1. NbNiRhIr (space group Pmmm): DFT (r2SCAN) (remark: metallic, and in good metals electrons carry most of the heat) bulk-to-shear modulus ratio 1.91, longitudinal elastic wave velocity (vl) 5.89 km/s, vt 3.27 km/s, mean acoustic wave velocity 3.64 km/s, characteristic Debye temperature Θ 451 K, theoretical minimum κL 1.2 W/(m K)
2. BF3Mg3O3 (space group No. 176): DFT (r2SCAN) bulk-to-shear modulus ratio 1.74, longitudinal elastic wave velocity (vl) 8.27 km/s, vt 4.72 km/s, mean acoustic wave velocity 5.24 km/s, characteristic Debye temperature Θ 716 K, theoretical minimum κL 2.1 W/(m K)
3. Ho2Te3 (space group No. 70): r2SCAN+rVV10 bulk-to-shear modulus ratio 1.50, longitudinal elastic wave velocity (vl) 3.17 km/s, vt 1.88 km/s, mean acoustic wave velocity 2.09 km/s, characteristic Debye temperature Θ 192 K, theoretical minimum κL 0.37 W/(m K)
4. FePd3Al4 (space group P4/mmm): DFT (r2SCAN) (remark: metallic, and in good metals electrons carry most of the heat) bulk-to-shear modulus ratio 2.19, longitudinal elastic wave velocity (vl) 5.89 km/s, vt 3.13 km/s, mean acoustic wave velocity 3.50 km/s, characteristic Debye temperature Θ 436 K, theoretical minimum κL 1.2 W/(m K)
5. Pt5RhV2 (space group No. 38): DFT (r2SCAN) (remark: metallic, and in good metals electrons carry most of the heat) bulk-to-shear modulus ratio 2.91, longitudinal elastic wave velocity (vl) 4.72 km/s, vt 2.29 km/s, mean acoustic wave velocity 2.57 km/s, characteristic Debye temperature Θ 314 K, theoretical minimum κL 0.87 W/(m K)
6. AcC2NaO6 (space group No. 26): DFT (r2SCAN) bulk-to-shear modulus ratio 2.24, longitudinal elastic wave velocity (vl) 4.81 km/s, vt 2.54 km/s, mean acoustic wave velocity 2.84 km/s, characteristic Debye temperature Θ 362 K, theoretical minimum κL 1.0 W/(m K)
7. CrF6In (space group No. 12): r2SCAN+U+rVV10 bulk-to-shear modulus ratio 1.90, longitudinal elastic wave velocity (vl) 4.61 km/s, vt 2.57 km/s, mean acoustic wave velocity 2.86 km/s, characteristic Debye temperature Θ 366 K, theoretical minimum κL 1.0 W/(m K)
8. C8H16N2O6Zn (space group P21/c): r2SCAN+rVV10 bulk-to-shear modulus ratio 1.69, longitudinal elastic wave velocity (vl) 4.49 km/s, vt 2.58 km/s, mean acoustic wave velocity 2.87 km/s, characteristic Debye temperature Θ 430 K, theoretical minimum κL 1.4 W/(m K)
9. KSe4Sn2 (space group No. 8): r2SCAN+rVV10 bulk-to-shear modulus ratio 2.05, longitudinal elastic wave velocity (vl) 2.72 km/s, vt 1.48 km/s, mean acoustic wave velocity 1.65 km/s, characteristic Debye temperature Θ 154 K, theoretical minimum κL 0.31 W/(m K)
10. Rh9TiW2 (space group No. 123): DFT (r2SCAN) (remark: metallic, and in good metals electrons carry most of the heat) bulk-to-shear modulus ratio 1.70, longitudinal elastic wave velocity (vl) 6.22 km/s, vt 3.57 km/s, mean acoustic wave velocity 3.96 km/s, characteristic Debye temperature Θ 489 K, theoretical minimum κL 1.3 W/(m K)
11. C10H16Cl4N6Pd (space group No. 2): r2SCAN+rVV10 bulk-to-shear modulus ratio 3.26, longitudinal elastic wave velocity (vl) 3.42 km/s, vt 1.60 km/s, mean acoustic wave velocity 1.80 km/s, characteristic Debye temperature Θ 244 K, theoretical minimum κL 0.76 W/(m K)
12. GeHf2Ni (space group No. 11): DFT (r2SCAN) (remark: metallic, and in good metals electrons carry most of the heat) bulk-to-shear modulus ratio 1.95, longitudinal elastic wave velocity (vl) 4.69 km/s, vt 2.58 km/s, mean acoustic wave velocity 2.88 km/s, characteristic Debye temperature Θ 331 K, theoretical minimum κL 0.82 W/(m K)